Calculated properties

Calculations on lanthanum molybdenum chromium carbide (La2MoCrC3) in No. 8 with DFT (r2SCAN) yield a formation enthalpy of -0.20 eV atom⁻¹. Calculations on CdZn3S3Te in No. 8 with WC yield a formation enthalpy of -0.57 eV atom⁻¹. Calculations on the Sc-Ti-Cr compound ScTi2Cr3 in No. 123 with SevenNet-l3i5 (machine-learned potential) (remark: not the ground state) yield a formation enthalpy of 0.09 eV atom⁻¹. With DFT (r2SCAN), we obtain for CaIn2O4 (calcium indium oxide) in No. 227 a formation enthalpy of -2.25 eV atom⁻¹. Calculations on the Mn-Ni-Cu compound MnNi3Cu in No. 5 with DFT (r2SCAN) yield a formation enthalpy of -0.04 eV atom⁻¹. Calculations on Hg4Zn3Se2Te5 in R3m with hybrid DFT (HSE06) (remark: doubtful: it includes the strain energy of another functional's geometry) yield a formation enthalpy of -0.42 eV atom⁻¹. Calculations on L21 UNi2In with DFT (PBEsol) yield a formation enthalpy of -0.05 eV atom⁻¹. Calculations on FeSb in Pbcm with DFT (r2SCAN) yield a formation enthalpy of 0.09 eV atom⁻¹. Experimentally, FeSb (P63/mmc) has a formation enthalpy of -10 kJ/mol. Calculations on orthorhombic calcium zirconium trioxide in No. 62 with hybrid DFT (HSE06) yield a formation enthalpy of -3.42 eV atom⁻¹. Experimentally, it has a formation enthalpy of -1766.9 kJ/mol (perovskite, 298.15 K). Calculations on InScB2N4 in I-42m with RPA@r²SCAN yield a formation enthalpy of -0.43 eV atom⁻¹. Calculations on the W-Mo-Co compound WMo2Co in No. 166 with DFT (PBEsol) yield a formation enthalpy of 0.37 eV atom⁻¹. With r²SCAN+rVV10, we obtain for strontium rhenium nitride (SrReN3) in No. 15 a formation enthalpy of -0.71 eV atom⁻¹. Calculations on the Y-Rh-In compound Y2Rh2In in No. 71 with DFT (r2SCAN) yield a formation enthalpy of -0.84 eV atom⁻¹. Calculations on scandium zirconium ruthenium germanide (Sc2ZrRu3Ge3) in No. 38 with DFT (r2SCAN) yield a formation enthalpy of -0.85 eV atom⁻¹. With hybrid DFT (HSE06), we obtain for the Ta-Nb-Zn-Tl compound TaNbZn4Tl2 in No. 123 (1/1 SL) (remark: doubtful: it includes the strain energy of another functional's geometry) a formation enthalpy of 0.13 eV atom⁻¹. With DFT (r2SCAN), we obtain for uranium iridium silicide (UIr2Si2) in No. 139 a formation enthalpy of -0.98 eV atom⁻¹. With DFT (r2SCAN), we obtain for SrGeN2 in No. 122 a formation enthalpy of -0.71 eV atom⁻¹. Calculations on trigonal platinum dibismuthide in No. 157 with r²SCAN+D4 yield a formation enthalpy of -0.22 eV atom⁻¹. Calculations on Ti3S4Se2 in Cm with vdW-DF-cx (remark: doubtful: it includes the strain energy of another functional's geometry) yield a formation enthalpy of -1.47 eV atom⁻¹. Calculations on LiSi2N3 in No. 36 with DFT (r2SCAN) yield a formation enthalpy of -1.32 eV atom⁻¹. With DFT (r2SCAN), we obtain for Rb2Ba(CO3)2 in R-3m a formation enthalpy of -2.12 eV atom⁻¹. Calculations on TiP-type molybdenum monocarbide with optB88-vdW yield a formation enthalpy of 0.03 eV atom⁻¹. Experiment gives MoC (simple hexagonal, P-6m2) a formation enthalpy of -8.4 kJ/mol (298 K). Calculations on scandium indium aluminum nitride (Sc3In2Al2N7) in No. 166 with vdW-DF-cx (remark: doubtful: it includes the strain energy of another functional's geometry) yield a formation enthalpy of -1.41 eV atom⁻¹. Calculations on ordered InP0.4As0.6 in No. 119 with r²SCAN+D3(BJ) yield a formation enthalpy of -0.36 eV atom⁻¹.